Simulation summary

* triclinic GeK2Se3 in P-1, point defect N_{Se}, site 2i at 0.28 0.96 0.47, in the growth that favours it most: r2SCAN+rVV10 with HSE06 band edges ΔH_f (E_F = E_VBM + E_g/2) 2.74 eV
* tetragonal titanium tungsten nitride TiWN2 in P4/mmm: HSE calculated band gap E_g 0.0 eV
* orthorhombic thallium titanium oxide Tl2TiO5 in Pnma: r2SCAN+U+rVV10 volume per atom 13 A^3/atom
* hexagonal CdS(10-10)/SiC(100) (F-43m) junction: r2SCAN+rVV10 with HSE06 band edges valence band offset (CdS relative to SiC) -0.04 eV, conduction band offset (CdS relative to SiC) -0.08 eV
* orthorhombic cadmium beryllium telluride CdBeTe2(1 1 0) in Pmc21, outermost layer CdBeTe, subsurface Te, from the bulk band edges: HSE E_vac − E_VBM 5.4 eV
* cubic Ru2CuAl intermetallic in Fm-3m: HISS volume per atom 13 A^3/atom
* orthorhombic barium gallium nitride BaGaN in Pmma: r2SCAN+rVV10 average Ba Bader charge 1.33 e, average Ga Bader charge 0.34 e, average N Bader charge -1.68 e
* Bi12TiO20 in I23: SCAN formation energy per atom -1.3 eV per atom